formula  symmetry  system  theory  remark  result
BiEuO9W2  Pnma  -  r2SCAN+rVV10, corrected for spin-orbit coupling  -  formation energy -2.38 eV per atom
F6SrW  P312  -  r2SCAN meta-GGA  -  volume 16.9 Å³ per atom
CaLaAg4  Imm2  -  r2SCAN meta-GGA  -  states at the Fermi level 0.57 per eV per atom
Rh2Sc3Y  Pmc2_1  -  r2SCAN meta-GGA  -  states at the Fermi level per eV per atom of its element (Y 4d) 0.96; states at the Fermi level per eV per atom of its element (Sc 3d) 1.02; states at the Fermi level per eV per atom of its element (Rh 4d) 0.18
Cu2PdZn5  I4/mmm  -  r2SCAN meta-GGA  -  shear modulus 35 GPa; Young's modulus 96 GPa
wurtzite gallium(III) phosphide  -  C substitutional on P (C_P), under the most favorable growth conditions for the defect  r2SCAN with HSE06 band edges  -  formation energy with Fermi level at valence band top (charge 0) 2.19 eV; formation energy with Fermi level at valence band top (charge -1) 2.25 eV
Zr5Ge3 on Ge(111)  -  -  r2SCAN with HSE06 band edges  -  electron barrier 0.45 eV; hole barrier 0.20 eV
Al2NiRh  Fm-3m  -  r2SCAN+rVV10  -  magnetic moment 0.00 μB per atom
AgAuTa  P4/nmm  -  r2SCAN meta-GGA  metallic, and in good metals electrons carry most of the heat  electronic thermal conductivity by Wiedemann Franz at 300 K 69 W/(m K); bulk over shear modulus 5.19; longitudinal sound speed 3.54 km/s; transverse sound speed 1.39 km/s; mean sound speed 1.57 km/s; Debye temperature 180 K; minimum lattice thermal conductivity 0.52 W/(m K)
Ni10GeB3  Fm-3m  -  r2SCAN meta-GGA  -  wavelength (dip in reflectance) 450 nm; reflectance (dip in reflectance) 45 %
Br6CsHPd  P-1  -  r2SCAN+rVV10  -  field gradient Vzz (Cs) -4.16 ×10²¹ V/m²; field gradient's asymmetry (Cs) 0.67; quadrupole coupling size (Cs) 0.345 MHz; highest NQR line (Cs) 0.070 MHz; field gradient Vzz (H) 0.47 ×10²¹ V/m²; field gradient's asymmetry (H) 0.27
hexagonal nickel(II) selenide  P6_3/mmc  neutral vacant Ni site (Va_Ni), Ni-rich  r2SCAN meta-GGA  -  unrelaxed formation energy 0.65 eV; change of net moment 1.9 μB
Y2Mo4O15  P21/c  Nb on Mo's site, site 4e at 0.12 0.1 0.16  r2SCAN with HSE06 band edges  further charges may be stable  emission width at 300 K (electron capture at charge 0) 0.73 eV
Au3LaSn  Cmcm  -  r2SCAN meta-GGA  -  formation energy -0.60 eV per atom
ordered IrGa0.75Al0.25  P4/mmm  -  PET-OMat-S (machine-learned potential)  -  lowest optical phonon at the zone centre (negative if imaginary) 55.21 cm⁻¹
W2Fe3Co  P63/mmc  -  r2SCAN meta-GGA  -  bulk modulus 234 GPa